Calculations on V4Mn3Rh (P4/mmm) with r²SCAN (remark: may be wrong, to judge by measurements) yield a Curie temperature of 2360 K, a mean field temperature of 3100 K, a Curie Weiss temperature of -4620 K and a magnon bandwidth of 790 meV.
Calculations on K2MnCl5 (I4mm, No. 107) with r²SCAN+U+rVV10 yield a Curie temperature of 67 K, a mean field temperature of 86 K, a Curie Weiss temperature of 86 K, a magnon bandwidth of 22 meV, a spin wave stiffness of 82 meV Å² and an exchange stiffness of 0.59 pJ/m.
Calculations on Fr4VS4 (P4_2/nmc, No. 137) with r²SCAN+rVV10 yield a Curie temperature of 6.3 K, a mean field temperature of 8.3 K, a Curie Weiss temperature of 8.3 K, a magnon bandwidth of 9.2 meV, a spin wave stiffness of 40 meV Å² and an exchange stiffness of 0.05 pJ/m.
With r²SCAN+U, we obtain for Eu2ZnCoO2S2 (P3m1, No. 156) a Curie temperature of 127 K, a mean field temperature of 249 K, a Curie Weiss temperature of -106 K, a magnon bandwidth of 53 meV, a spin wave stiffness of 31 meV Å² and an exchange stiffness of 0.96 pJ/m.
With r²SCAN+U, we obtain for Na2WF6 (P4_2/mnm, No. 136) a Curie temperature of 0.86 K, a mean field temperature of 1.3 K, a Curie Weiss temperature of 1.3 K, a magnon bandwidth of 0.64 meV, a spin wave stiffness of 1.3 meV Å² and an exchange stiffness of 0.01 pJ/m.
With r²SCAN, we obtain for KMn(CN)3 (P2_1/c, No. 14) a Curie temperature of 127 K, a mean field temperature of 185 K, a magnon bandwidth of 117 meV, a spin wave stiffness of 212 meV Å² and an exchange stiffness of 1.4 pJ/m.
With r²SCAN, we obtain for palladium(II,IV) fluoride (P321, No. 150) a Curie temperature of 170 K, a mean field temperature of 218 K and a magnon bandwidth of 518 meV. As measured, PdF3 (R-3) has a Curie temperature of 10 K.
With r²SCAN, we obtain for TaCoIrAl (F-43m, No. 216) a Curie temperature of 161 K, a mean field temperature of 196 K, a Curie Weiss temperature of 196 K, a magnon bandwidth of 85 meV, a spin wave stiffness of 206 meV Å² and an exchange stiffness of 2.9 pJ/m.
With r²SCAN+U, we obtain for Ba2V3F12 (P-1, No. 2) a Curie temperature of 24 K, a mean field temperature of 145 K, a Curie Weiss temperature of 137 K, a magnon bandwidth of 64 meV, a spin wave stiffness of 12 meV Å² and an exchange stiffness of 0.15 pJ/m.
With r²SCAN, we obtain for TlCrS2 (R3m, No. 160) a Curie temperature of 66 K, a mean field temperature of 185 K, a Curie Weiss temperature of 185 K and a magnon bandwidth of 49 meV. When TlCrS2 (phase not stated) is measured, the Curie temperature is 125 K (powder) and the Curie-Weiss temperature is 120 K (powder, magnetic susceptibility).
Calculations on Bi2MnF12 (P1, No. 1) with r²SCAN+U yield a Curie temperature of 1.2 K, a mean field temperature of 3.2 K, a Curie Weiss temperature of 3.2 K, a magnon bandwidth of 1.0 meV, a spin wave stiffness of 0.71 meV Å² and an exchange stiffness of 0.00 pJ/m.
With r²SCAN+U, we obtain for ZnNiCoF6 (P-31c) a Curie temperature of 40 K, a mean field temperature of 57 K, a Curie Weiss temperature of -56 K, a magnon bandwidth of 15 meV, a spin wave stiffness of 123 meV Å² and an exchange stiffness of 0.49 pJ/m.
Calculations on Ac2CoMnO6 (Fm-3m, No. 225) with r²SCAN+U yield a Curie temperature of 352 K, a mean field temperature of 527 K, a Curie Weiss temperature of 527 K, a magnon bandwidth of 206 meV, a spin wave stiffness of 170 meV Å² and an exchange stiffness of 3.3 pJ/m.
With r²SCAN, we obtain for Ni8PtGe2 (Immm, No. 71) a Curie temperature of 7.6 K, a mean field temperature of 13 K, a Curie Weiss temperature of 13 K and a magnon bandwidth of 77 meV.
With r²SCAN+U, we obtain for CaYTi2O6 (Pc) a Curie temperature of 19 K, a mean field temperature of 24 K, a Curie Weiss temperature of 24 K, a magnon bandwidth of 18 meV, a spin wave stiffness of 67 meV Å² and an exchange stiffness of 0.24 pJ/m.
Calculations on Y2Sc2Sn2N (I4/mmm, No. 139) with r²SCAN yield a Curie temperature of 114 K, a mean field temperature of 128 K, a Curie Weiss temperature of 127 K and a magnon bandwidth of 347 meV.
Calculations on CuNiO2 (P6_3/mmc, No. 194) with r²SCAN yield a Curie temperature of 326 K, a mean field temperature of 384 K, a Curie Weiss temperature of 384 K and a magnon bandwidth of 292 meV.
With r²SCAN+U+rVV10, we obtain for V3TeI4Br3 (P1, No. 1) a Curie temperature of 60 K, a mean field temperature of 217 K, a Curie Weiss temperature of 215 K and a magnon bandwidth of 97 meV.
Calculations on CaCu3Ru4O12 (Im-3) with r²SCAN yield a Curie temperature of 313 K, a mean field temperature of 475 K, a Curie Weiss temperature of 146 K and a magnon bandwidth of 408 meV.
Calculations on CsW2O6 (I4_1/amd, No. 141) with r²SCAN yield a Curie temperature of 228 K, a mean field temperature of 335 K, a Curie Weiss temperature of 335 K and a magnon bandwidth of 499 meV.
With r²SCAN, we obtain for Ti5TaCo6 (Immm, No. 71) a Curie temperature of 524 K, a mean field temperature of 665 K, a Curie Weiss temperature of 656 K and a magnon bandwidth of 553 meV.
With r²SCAN, we obtain for La5Sn3C (P6_3/mcm, No. 193) a Curie temperature of 26 K, a mean field temperature of 35 K, a Curie Weiss temperature of 33 K and a magnon bandwidth of 172 meV.
With r²SCAN+U, we obtain for Li3MnRhO6 (C2, No. 5) a Curie temperature of 101 K, a mean field temperature of 164 K, a Curie Weiss temperature of -80 K, a magnon bandwidth of 60 meV, a spin wave stiffness of 298 meV Å² and an exchange stiffness of 1.1 pJ/m.
With r²SCAN+U, we obtain for FeTi2O2(PO4)2 (P2_1/c, No. 14) a Curie temperature of 0.42 K, a mean field temperature of 0.85 K, a Curie Weiss temperature of 0.85 K, a magnon bandwidth of 0.27 meV, a spin wave stiffness of 0.23 meV Å² and an exchange stiffness of 0.00 pJ/m.